Simulation summary

Formula; Space group; System; Functional; Result
Si5C3Ge2; I-4m2; -1.6% biaxial strain in the (001) plane; GFN1-xTB (tight binding); "average DOS within approximately ±0.2 eV of the Fermi level 0.074 states/eV per atom; total energy per atom referenced to zero strain 6.297 meV/atom; mean in-plane stress (negative in compression) -3.858 GPa"
PuZnRbSe3; Cmcm, No. 63; -; r2SCAN+rVV10; "conduction-band density-of-states effective mass 4.5 m0; 300 K effective density of conduction-band states NC 2.4e+20 cm⁻³; separation between the lowest conduction band and the next one of the same spin 0.07 eV; spin splitting between the conduction band edges 0.98 eV; hole effective mass 1.1 m0; mh* (DOS) 1.5 m0"